Computed values

CrSiO3(OH) (Pm, #6) / r²SCAN+U / cell volume V (Z = 1) 54.67 Å³
LuPd2Sn (Fm-3m) / rev-vdW-DF2 / cell volume V 303.7 Å³ / number of formula units Z 4
CaMgAsH (P4/nmm) / DFT-HSE06 / cell volume V 147.5 Å³ / number of atoms in the cell 8 / volume per atom 18.44 Å³
YPtTiTe<sub>5</sub> (P-3m1) / r²SCAN+rVV10 / cell volume V 910.1 Å³ / number of formula units Z 4 / volume per atom 28.44 Å³
TiCu<sub>3</sub> (P4/mmm) / DFT-PBEsol / cell volume V (Z = 1) 50.04 Å³ / volume per atom 12.51 Å³
beta-cristobalite SiO2 (I-42d) / PET-MAD-S 1.6 (machine-learned potential) / cell volume V 179.1 Å³ / number of atoms in the cell 12 / volume per atom 14.92 Å³
ZrTe (zirconium monotelluride) (Fm-3m) / DFT-PBEsol / cell volume V 193.8 Å³ / number of atoms in the cell 8
Ti<sub>3</sub>AuAl<sub>2</sub> (Cmmm) / r²SCAN+SOC / cell volume V 192.5 Å³ / number of formula units Z 2 / volume per atom 16.04 Å³